r2SCAN gives Y2GeS (R-3m) a volume of the unit cell (hexagonal axes, Z = 3) of 283.4 Å³ and a volume per atom of 23.62 Å³. r2SCAN gives Sc3Ga2Al3P8 (Cmm2) a volume of the unit cell (Z = 2) of 719.6 Å³. r2SCAN predicts that Mg2ZnWO6 (R3, No. 146) has a cell volume V (hexagonal axes, 30 atoms) of 315.3 Å³. r2SCAN predicts that InP3O9 (indium metaphosphate) (Cc, No. 9) has a unit cell volume of 692.1 Å³, a number of atoms in the cell of 52 and a volume per atom of 13.31 Å³. r2SCAN predicts that CaVO3F (Pnma, No. 62) has a unit-cell volume (24 atoms) of 289.9 Å³. PBEsol predicts that Nb2CrSe4 (C2/m, No. 12) (remark: doubtful) has a unit cell volume of 251.0 Å³, a number of formula units Z of 2 and a volume per atom of 17.93 Å³. r²SCAN+U gives BaCo2RuO5 (Cm, No. 8) a unit cell volume of 1415 Å³, a number of formula units Z of 12 and a volume per atom of 13.10 Å³. PET-OMat-S (machine-learned potential) gives CrMoCN (P-3m1, No. 164) a unit-cell volume of 73.42 Å³ and a number of atoms in the cell of 8. r2SCAN predicts that La2Co5B4 (C2/m, No. 12) has a unit cell volume of 276.8 Å³, a number of formula units Z of 2 and a volume per atom of 12.58 Å³. rVV10 predicts that Ti3S3Se2Te (R3) has a cell volume (hexagonal axes, 27 atoms) of 598.5 Å³. PET-MAD-S 1.6+D3(BJ) (machine-learned potential) gives ScIn2Ga2N5 (Cm, No. 8) a unit-cell volume of 269.3 Å³ and a number of formula units Z of 2. r²SCAN+D3(BJ)-ATM gives TaAu5 (P2/m, No. 10) a volume of the unit cell (6 atoms) of 104.6 Å³ and a volume per atom of 17.44 Å³. PET-OMat-S (machine-learned potential) predicts that Li2TaNbS6 (R3, No. 146) has a unit-cell volume (hexagonal axes) of 600.1 Å³, a number of formula units Z of 3 and a volume per atom of 20.00 Å³. r2SCAN predicts that RbPb3 (P63/mmc) has a conventional cell volume of 308.0 Å³, a number of formula units Z of 2 and a volume per atom of 38.50 Å³. r2SCAN predicts that Ta2Nb2V7Ge (P-3m1, No. 164) has a cell volume (12 atoms) of 180.0 Å³. r2SCAN predicts that ordered Mg0.5Zn0.5O (P-4m2, No. 115) has a unit cell volume of 47.27 Å³ and a number of atoms in the cell of 4. PBE+D3 predicts that Ga4As3Sb (Amm2) has a volume of the conventional unit cell of 399.2 Å³ and a number of formula units Z of 2. PBEsol predicts that TaW4V4 (I4/mmm) has a volume of the conventional unit cell of 263.4 Å³ and a number of atoms in the cell of 18. r2SCAN predicts that KCu2Te2 (P63/mmc) has a cell volume V of 263.7 Å³, a number of atoms in the cell of 10 and a volume per atom of 26.37 Å³. PET-MAD-S 1.6 (machine-learned potential) gives ordered Hf0.5Ti0.5N (P4/nmm, No. 129) a unit cell volume of 85.97 Å³, a number of atoms in the cell of 8 and a volume per atom of 10.75 Å³. r2SCAN gives Tl12Ti5O16 (I-43m) a unit cell volume of 1373 Å³ and a number of atoms in the cell of 66. BEEF-vdW predicts that SrB2PtO6 (R-3, No. 148) has a cell volume (hexagonal axes, Z = 3) of 360.4 Å³. PET-OMAD-S (machine-learned potential) gives Al6AsN5 (P31m, No. 157) a volume of the unit cell of 143.7 Å³ and a number of atoms in the cell of 12. PBE+D3(BJ) gives MnCl2 (manganese(II) chloride) (P4_2/nmc, No. 137) (remark: not the ground state) a cell volume (Z = 2) of 153.5 Å³. HSE06 gives ZnSe (zinc selenide) (P4_2/mnm, No. 136) a unit cell volume of 195.0 Å³, a number of formula units Z of 4 and a volume per atom of 24.37 Å³. PBE gives AgLi (I4_1/amd, No. 141) a conventional cell volume (8 atoms) of 130.8 Å³. PBE gives PdAg3 (Cmmm) a unit cell volume of 136.6 Å³ and a number of formula units Z of 2. r2SCAN predicts that CuIn2 (P4/nmm) has a unit cell volume (Z = 2) of 123.0 Å³. BEEF-vdW predicts that Zr2Ru3IrSi2Ge (Amm2, No. 38) has a volume of the conventional unit cell (Z = 2) of 279.8 Å³. PBEsol predicts that Hf2ZrS6 (Cm, No. 8) has a cell volume (Z = 2) of 392.9 Å³ and a volume per atom of 21.83 Å³. RPBE predicts that bcc nickel has a cell volume V (2 atoms) of 22.56 Å³. SevenNet-l3i5 (machine-learned potential) gives Al2SiO5 (C2/c) a unit cell volume of 277.9 Å³, a number of formula units Z of 4 and a volume per atom of 8.684 Å³.